Computed values

* Mg2Ni3In2 [R-3m]: r2SCAN permittivity at 633 nm (ε1) -7.1, permittivity at 633 nm (ε2) 12
* coesite (SiO2) [C2/c], at 600 K: r2SCAN frequency below which heat is carried in 100 nm grains (50%) 128 cm-1, frequency below which heat is carried in 100 nm grains (90%) 583 cm-1
* Pd15PtBi4 [P4/mmm]: r2SCAN net moment 0.00 μB/atom
* Y12Co5Sn [Immm]: r2SCAN field gradient Vzz (Sn) 3.90 ×10²¹ V/m², field gradient's asymmetry (Sn) 0.79
* TaNb2Co2Mo [Cmmm]: PBEsol lowest optical phonon at the zone centre (negative if imaginary) 66.38 cm⁻¹
* Ti4IrZn [P4/mmm]: r2SCAN states at the Fermi level 0.62 per eV per atom
* calcium magnesium disilicate diopside, conduction electrons: HSE06 + spin-orbit coupling Seebeck coefficient at 600 K (doping 1e+18 per cm³) -479 μV/K, Seebeck coefficient at 600 K (doping 1e+19 per cm³) -284 μV/K, Seebeck coefficient at 600 K (doping 1e+20 per cm³) -114 μV/K
* Sr6GeO8 [Fm-3m]: PBEsol calculated smallest direct gap 1.934 eV
* Ba2Sr4PbBiON [Pmmm]: r2SCAN+rVV10 energy of formation -1.36 eV/atom
* Sr3Mo2N6 [Imm2]: r2SCAN shifted to the HSE06 gap refractive index at 589 nm (along a) 3.08, refractive index at 589 nm (along b) 2.75, refractive index at 589 nm (along c) 2.74
* CdBeTe2 [I-42d], interstitial H (H(i)), in the growth that favours it most: r2SCAN+rVV10 with HSE06 band edges formation energy with Fermi level at valence band top (charge +1) 1.18 eV, formation energy with Fermi level at valence band top (charge 0) 2.80 eV, formation energy with Fermi level at valence band top (charge -1) 3.02 eV
* LiDy2Rh [Fm-3m], (311) surface: PBEsol surface energy 1.08 J/m2
* TlPbTeI [R3m]: r2SCAN shifted to the HSE06 gap + spin-orbit coupling calculated onset above band gap 0.18 eV, onset of direct absorption at 10 per μm 1.77 eV, direct absorption at 589 nm 20 per μm, efficiency of an ideal solar cell 0.5 μm thick by direct absorption 23.9 %
* LiLaIn2Br6 [P21/c]: r2SCAN+rVV10 energy above hull 55 meV/atom, cohesive energy 3.51 eV/atom, density 4.47 g/cm³
* TiWC [P21/c]: r2SCAN states at the Fermi level per eV per atom of its element (Ti 3d) 0.37, states at the Fermi level per eV per atom of its element (W 5d) 0.33, states at the Fermi level per eV per atom of its element (C 2p) 0.035
* ZrIrSn [P-62c]: r2SCAN unscreened plasma energy of free electrons 1.77 eV, least unscreened plasma energy over polarisations 1.08 eV, lowest plasmon 16.82 eV, sunlight absorbed by an opaque piece 49 %, daylight through a 10 nm film 18 %, width of hyperbolic range 0.00 eV